Zn2WO4 [C2/c, No. 15], Re dopant on a W site | r2SCAN with HSE06 band edges | dFC (electron capture, initial charge state 0) 0.60 eV | mean energy of the phonons coupled to electron capture by a center of charge 0 75 meV | lower bound on the HR factor for electron capture at charge 0 8.0